{"formula": "HfTa2Mo", "sg": "P4/mmm", "xc": "N12", "cell volume per atom [Å^3/atom]": 18}
{"formula": "In3WO6", "sg": "P-1", "xc": "r2SCAN+U", "formation energy per atom [eV/atom]": -1.8}
{"formula": "Ba2MnZrS5", "sg": "Cmc2_1", "xc": "r2SCAN+rVV10", "linear pressure coefficient of Eg [meV/GPa]": -52.3, "calculated band gap volume deformation potential [eV]": 2.56, "calculated slope of the minimum direct gap vs. ln(V/V0) [eV]": 2.66, "d ln M/d ln V": 0.09, "B [GPa]": 48.9}
{"formula": "Ti4GaN2", "sg": "Cmcm", "xc": "DFT-r2SCAN", "modulus of elasticity in shear [GPa]": 121, "Young's modulus of elasticity [GPa]": 300, "Poisson ratio": 0.24, "ρ_calc [g cm⁻³]": 5.56, "B [GPa]": 195, "universal anisotropy": 0.26}
{"formula": "Hf2ZrCo3", "sg": "P4/mmm", "xc": "DFT-r2SCAN", "remark": "doubtful", "formation energy per atom [eV/atom]": -0.4}
{"formula": "half-Heusler LiAlGe", "xc": "PET-OMAD-S (machine-learned potential)", "vL (polycrystal) [km/s]": 5.925, "transverse sound velocity vt of the polycrystalline aggregate [km/s]": 3.623, "Debye characteristic temperature from elastic data [K]": 457.8}
{"formula": "YPt6Ga", "sg": "P4/mmm", "xc": "DFT-r2SCAN", "ρλ along the worst axis [×10⁻¹⁶ Ω m²]": 12.8}
{"formula": "Ta3Al3C", "sg": "Fd-3m", "xc": "DFT-r2SCAN", "λ at the reflectance dip [nm]": 400, "reflectivity at the bottom of the spectral dip [%]": 44}
{"formula": "La2Pt4Zn3Al", "sg": "P-4m2", "xc": "DFT-r2SCAN", "cell volume per atom [Å^3/atom]": 19}
{"formula": "AlO", "sg": "Imm2", "xc": "PET-OMAD-S (machine-learned potential)", "minimum optical phonon frequency ω_min at the Γ point (imaginary modes negative) [cm-1]": 179.4}
{"formula": "film of PdSi(111) on BP(110)", "xc": "r2SCAN+rVV10", "remark": "this method failed a lab check: work of separation", "work of separation per unit area [J/m²]": 2.42}
{"formula": "Tl2Sn2S5(010) surface", "sg": "C2/c", "xc": "r2SCAN+rVV10", "specific surface energy [J/m²]": 0.3}
{"formula": "CaMg2Pd2Sn2", "sg": "R-3m", "xc": "DFT-r2SCAN", "Bader partial charge averaged over Ca sites [e]": 1.40, "Bader partial charge averaged over Mg sites [e]": 1.55, "Bader partial charge averaged over Pd sites [e]": -1.38, "Bader partial charge averaged over Sn sites [e]": -0.87}
{"formula": "Mg4Cd2TeSe5", "sg": "P1", "case": "-2% uniaxial strain along [001]", "xc": "DFT-PBEsol", "strain energy [meV/atom]": 1.417, "uniaxial stress σ (positive in tension) [GPa]": -0.793}
{"formula": "CsNbS6", "sg": "Cc", "xc": "r2SCAN+rVV10", "calculated Eg (direct) [eV]": 2.05}
{"formula": "V12GaGe3", "sg": "Pmmm", "xc": "DFT-r2SCAN", "formation energy per atom [eV/atom]": -0.3}